{"compound": "LaPtZn3", "space_group": "Cmcm, No. 63", "method": "r2SCAN meta-GGA", "optical absorption per unit volume of a small spherical particle in water between 400 and 700 nm [μm²/μm³]": 22, "optical absorption per unit volume of a small spherical particle in water between 700 and 1350 nm [μm²/μm³]": 4.5}
{"compound": "WCo3", "space_group": "I4/mmm, No. 139", "method": "r2SCAN meta-GGA", "optical absorption per unit volume of a small spherical particle in water between 400 and 700 nm [μm²/μm³]": 6.7, "optical absorption per unit volume of a small spherical particle in water between 700 and 1350 nm [μm²/μm³]": 2.8}
{"compound": "Ce2AmO6", "space_group": "P-3m1, No. 164", "method": "r2SCAN meta-GGA", "optical absorption per unit volume of a small spherical particle in water between 400 and 700 nm [μm²/μm³]": 6.7, "optical absorption per unit volume of a small spherical particle in water between 700 and 1350 nm [μm²/μm³]": 3.8}
{"compound": "YMg2", "space_group": "Fd-3m, No. 227", "method": "r2SCAN meta-GGA", "optical absorption per unit volume of a small spherical particle in water between 400 and 700 nm [μm²/μm³]": 23, "optical absorption per unit volume of a small spherical particle in water between 700 and 1350 nm [μm²/μm³]": 6.5}
{"compound": "Rh2TaSn", "space_group": "I4/mmm, No. 139", "method": "r2SCAN meta-GGA", "optical absorption per unit volume of a small spherical particle in water between 400 and 700 nm [μm²/μm³]": 9.2, "optical absorption per unit volume of a small spherical particle in water between 700 and 1350 nm [μm²/μm³]": 5.0}
{"compound": "ordered In0.75Ga0.25", "space_group": "Fm-3m, No. 225", "method": "r2SCAN meta-GGA", "optical absorption per unit volume of a small spherical particle in water between 400 and 700 nm [μm²/μm³]": 2.4, "optical absorption per unit volume of a small spherical particle in water between 700 and 1350 nm [μm²/μm³]": 0.80}
{"compound": "DyCu4Al8", "space_group": "I4/mmm, No. 139", "method": "r2SCAN meta-GGA", "optical absorption per unit volume of a small spherical particle in water between 400 and 700 nm [μm²/μm³]": 8.9, "optical absorption per unit volume of a small spherical particle in water between 700 and 1350 nm [μm²/μm³]": 3.4}
{"compound": "full-Heusler Ni2NbSn", "method": "r2SCAN meta-GGA", "optical absorption per unit volume of a small spherical particle in water between 400 and 700 nm [μm²/μm³]": 7.3, "optical absorption per unit volume of a small spherical particle in water between 700 and 1350 nm [μm²/μm³]": 6.4}
{"compound": "Ni6SiAs", "space_group": "P4/mmm, No. 123", "method": "r2SCAN meta-GGA", "optical absorption per unit volume of a small spherical particle in water between 400 and 700 nm [μm²/μm³]": 17, "optical absorption per unit volume of a small spherical particle in water between 700 and 1350 nm [μm²/μm³]": 2.3}
{"compound": "Y2GaSi3", "space_group": "Imm2, No. 44", "method": "r2SCAN meta-GGA", "optical absorption per unit volume of a small spherical particle in water between 400 and 700 nm [μm²/μm³]": 16, "optical absorption per unit volume of a small spherical particle in water between 700 and 1350 nm [μm²/μm³]": 5.3}
{"compound": "TaPd6Ag", "space_group": "P4/mmm, No. 123", "method": "r2SCAN meta-GGA", "optical absorption per unit volume of a small spherical particle in water between 400 and 700 nm [μm²/μm³]": 9.8, "optical absorption per unit volume of a small spherical particle in water between 700 and 1350 nm [μm²/μm³]": 3.4}
{"compound": "Y5Te3", "space_group": "P6_3/mcm, No. 193", "method": "r²SCAN+rVV10", "optical absorption per unit volume of a small spherical particle in water between 400 and 700 nm [μm²/μm³]": 27, "optical absorption per unit volume of a small spherical particle in water between 700 and 1350 nm [μm²/μm³]": 6.4}